Simulation summary

trigonal In2GaSeS3 [P3m1] was studied in PBE+D3, where its cell volume V (7 atoms) equals 175.9 Å³.

Within PBE, monoclinic CoPd4C [P2_1/c] is found to have a cell volume V of 321.8 Å³ and a number of atoms in the cell of 24.

Within r2SCAN+SOC, monoclinic HfWTi2Si4 [Pm] is found to have a cell volume V of 119.8 Å³ and a number of formula units Z of 1.

rhombohedral RbLiNb2Se6 [R32] was studied in PET-MAD-S 1.6 (machine-learned potential), where its cell volume V (hexagonal axes, 30 atoms) equals 746.3 Å³ and its volume per atom equals 24.88 Å³.

beta-FeSe [P4/nmm] was studied in r2SCAN, where its cell volume V (Z = 2) equals 89.24 Å³.

Within r2SCAN, tetragonal ScZr2Rh [I4/mmm] is found to have a cell volume V of 322.6 Å³ and a number of atoms in the cell of 16.

Within PBEsol, orthorhombic SrPtZn2Ga [Imm2] is found to have a cell volume V (10 atoms) of 196.6 Å³.

gamma-CsPbI3 was studied in r2SCAN+rVV10, where its cell volume V (Z = 4) equals 934.0 Å³.

hexagonal delafossite YCuO2 was studied in r2SCAN, where its cell volume V equals 122.5 Å³, its number of formula units Z equals 2 and its volume per atom equals 15.31 Å³.

orthorhombic Na2FeVF7 [Ima2] was studied in PBE+U, where its cell volume V equals 605.9 Å³ and its number of formula units Z equals 4.

Within PET-OMAD-S (machine-learned potential), tetragonal BaCu2GaS4 [I-42m] is found to have a cell volume V (16 atoms) of 327.3 Å³ and a volume per atom of 20.46 Å³.

tetragonal BaAg2S2 [I4_1/amd] was studied in r2SCAN, where its cell volume V equals 536.2 Å³ and its number of formula units Z equals 4.

Within HSE06+D3, orthorhombic Mg3Sn5O8 [Cmm2] is found to have a cell volume V (Z = 2) of 560.2 Å³ and a volume per atom of 17.50 Å³.

orthorhombic In4PAs2Sb [Aem2] was studied in GFN1-xTB (tight binding), where its cell volume V equals 931.0 Å³ and its number of atoms in the cell equals 32.

Within r2SCAN, SrLaSi3 [Cmcm] is found to have a cell volume V (Z = 4) of 476.8 Å³.

Within r2SCAN, tetragonal LaNi2P2 [I4/mmm] is found to have a cell volume V (Z = 2) of 154.4 Å³.

cubic AgCl [F-43m] was studied in PBE, where its cell volume V equals 221.7 Å³, its number of atoms in the cell equals 8 and its volume per atom equals 27.71 Å³.

Within PET-OMAD-S (machine-learned potential), monoclinic CdAsP [C2] is found to have a cell volume V of 245.7 Å³, a number of formula units Z of 4 and a volume per atom of 20.48 Å³.

Within r2SCAN, orthorhombic Ga3AlP2Bi2 [Amm2] is found to have a cell volume V of 410.3 Å³, a number of formula units Z of 2 and a volume per atom of 25.65 Å³.

Within PET-OMAD-S (machine-learned potential), tetragonal K2CdSiS4 [I-42m] is found to have a cell volume V (Z = 2) of 374.4 Å³ and a volume per atom of 23.40 Å³.

tetragonal Mg3Au2In [P4/mmm] was studied in PBEsol, where its cell volume V (6 atoms) equals 114.3 Å³.

Within PBE, Ti4O5 [I4/m] is found to have a cell volume V (Z = 2) of 183.8 Å³.

hexagonal CaRu3As2 [P6/mmm] was studied in r2SCAN+rVV10, where its cell volume V (Z = 1) equals 101.4 Å³.

trigonal TlAg2AuS2 [P-31m] was studied in HSE06, where its cell volume V equals 527.0 Å³ and its number of formula units Z equals 3.